DFT (r2SCAN) run on La1 Mg6 Sr5 (Immm, orthorhombic) finished: imaginary part of the interband dielectric function at 3 eV = 5.8, imaginary part of the interband dielectric function at 5 eV = 1.9
r2SCAN with HSE06 band edges run on hafnium pyroarsenate (HfAs2O7) (P21/c, monoclinic), native As interstitial, under the most favorable growth conditions for the defect (remark: further charges may be stable) finished: formation energy at the VBM for charge state +3 = -5.49 eV, formation energy at the VBM for charge state +2 = -3.41 eV, formation energy at the VBM for charge state +1 = -0.06 eV, formation energy at the VBM for charge state 0 = 3.85 eV, formation energy at the VBM for charge state -1 = 7.62 eV, formation energy at the VBM for charge state -2 = 12.44 eV
DFT (r2SCAN) run on Ca3AuIn3Ge2 (P-62m) finished: plasma frequency = 2.9 eV, root-mean-square Fermi velocity = 0.65 ×10⁶ m/s, logarithmic average phonon frequency ω_log = 13 meV, ħω̄_2 = 16 meV, product λ⟨ω²⟩ of electron-phonon coupling strength and mean-square phonon energy = 41 meV², energy below which phonons contribute 50% of the EPC constant λ = 13 meV
DFT (r2SCAN) run on CoNi5 (P4/mmm) finished: calculated density = 9.26 g cm⁻³, energy relative to the most stable decomposition products = 7 meV per atom, atomization energy per atom = 4.67 eV atom⁻¹, electronic density of states at the Fermi level N(EF) = 1.05 per eV per atom
DFT-PBEsol run on Sb1 Ti1 V2 (P42/mmc, tetragonal) finished: lowest ω_opt(Γ) (< 0 if imaginary) = 87.50 1/cm
r2SCAN+U run on O6 V2 W1 (P42/mnm, tetragonal), at T = 300 K finished: 50% quantile of the κL-weighted phonon frequency distribution = 78 1/cm, 90% quantile of the κL-weighted phonon frequency distribution = 241 1/cm
DFT (r2SCAN) run on Ti2CrAg (P4/mmm) finished: logarithmic volume derivative of the magnetic moment = 2.84, B = 107 GPa
DFT (LDA) run on Cd1 Pb4 Se5 (I4/mmm, tetragonal), (110) in-plane biaxial strain of +2% finished: calculated Eg^dir = 0.625 eV
r2SCAN+rVV10 with HSE06 band edges run on Li2 Se3 Sn1 (Cc, monoclinic), vacancy on the Se sublattice, lattice site 4a (0.12 0.1 0.37), growth environment most favourable for its incorporation (remark: further charges may be stable) finished: formation energy at the VBM for charge state +2 = 0.30 eV, formation energy at the VBM for charge state +1 = 0.45 eV, formation energy at the VBM for charge state 0 = 0.89 eV
r2SCAN+rVV10 run on Mg2 O4 Pt1 (P4322, tetragonal), (110)-oriented surface finished: E_vac − E_VBM = 5.25 eV
DFT-PBEsol run on Al2 Co1 Cu3 Hf2 (P3m1, trigonal), neutral vacancy on the Al sublattice (next to 3 Co and 3 Cu), cell size N_atoms = 32 finished: D(E) averaged from about 0.4 eV below to about 0.4 eV above EF = 0.570 states/eV per atom
HSE06 + SOC run on K1 O2 Sc1 (R-3m, rhombohedral), electrons finished: thermoelectric power (TEP) at 900 K with doping of 1e+18 per cubic centimetre = -707 uV/K, thermoelectric power (TEP) at 900 K with doping of 1e+19 per cubic centimetre = -509 uV/K, thermoelectric power (TEP) at 900 K with doping of 1e+20 per cubic centimetre = -313 uV/K, thermoelectric power (TEP) at 900 K with doping of 1e+21 per cubic centimetre = -136 uV/K
r2SCAN+rVV10 run on IrSb3(110) (Im-3) with a BP(110) (F-43m) overlayer finished: minimum distance across the interface d_min = 2.18 Å
r2SCAN + SOC run on Y2ZnPtO6 (P21/c), holes finished: thermoelectric power (TEP) at 900 K with doping of 1e+18 per cubic centimetre = 762 uV/K, thermoelectric power (TEP) at 900 K with doping of 1e+19 per cubic centimetre = 563 uV/K, thermoelectric power (TEP) at 900 K with doping of 1e+20 per cubic centimetre = 365 uV/K, thermoelectric power (TEP) at 900 K with doping of 1e+21 per cubic centimetre = 169 uV/K
DFT (r2SCAN) run on Rh1 S5 Y6 (C2/m, monoclinic) finished: elastic constant C44 = 59.2 GPa, elastic constant C55 = 60.2 GPa, elastic constant C66 = 48.1 GPa, elastic constant C15 = -13.7 GPa, elastic constant C25 = 14.3 GPa, elastic constant C35 = 0.8 GPa
diffusion Monte Carlo on cohesion (with LDA's fixed nodes) run on alpha-lithium boronitride finished: diffusion Monte Carlo cohesive energy = 4.39 eV atom⁻¹
r2SCAN+U+rVV10 run on Cl1 I1 Mn1 (P21/m, monoclinic) finished: effective hole mass for density of states calculations = 1.6 m_0, valence band effective density of states Nv at 300 K = 5.3e+19 cm⁻³, energy separation to the next valence band of the same spin = 0.06 eV
r2SCAN+U run on Ca1 Cu1 Mg30 O32 (P4/mmm, tetragonal) finished: energy above the hull (EAH) = 20 meV per atom, calculated density = 3.69 g cm⁻³
DFT (r2SCAN) run on Zr2ZnSb (P21/m) finished: Fermi-level DOS including spin-orbit effects = 0.49 per eV per atom
WC run on Ba1 Bi1 Sb1 (Cmmm, orthorhombic), pressurized to 4.5 GPa (remark: doubtful) finished: D(E) averaged from about 0.2 eV below to about 0.2 eV above EF = 0.352 states/eV per atom
DFT (r2SCAN) run on YCoAl2 (Cmcm) finished: a-axis resistivity at 300 K = 26 μΩ·cm, electrical resistivity along the b axis at 300 K = 65 μΩ·cm, ρc(300 K) = 34 μΩ·cm
DFT (r2SCAN) run on Al24 Ge4 O48 Sn1 Tc1 (C2/m, monoclinic) finished: calculated density = 4.06 g cm⁻³, energy relative to the most stable decomposition products = 26 meV per atom, atomization energy per atom = 6.11 eV atom⁻¹
DFT-PBEsol run on Br1 Cd3 I2 P1 (Pm, monoclinic), at the lattice parameters of Cd3PClI2 finished: calculated Eg^dir = 1.233 eV
r2SCAN + SOC run on zinc telluride (ZnTe) (Cmcm, orthorhombic), holes (remark: The undoped crystal's own electrons and holes change the coefficient by 10 μV/K or more up to 10²¹ per cm³ at 300 K, up to 10²¹ at 600 K and up to 10²¹ at 900 K, and the second set's often at heavier doping and lower temperature too. Those values hang on the overlap, and on giving electrons and holes the same relaxation time. r2SCAN can close a real gap) finished: maximum power factor per unit relaxation time (PF/τ) at 300 K = 2.0 ×10¹⁰ W/(m K² s), maximum power factor per unit relaxation time (PF/τ) at 600 K = 7.0 ×10¹⁰ W/(m K² s), maximum power factor per unit relaxation time (PF/τ) at 900 K = 12 ×10¹⁰ W/(m K² s)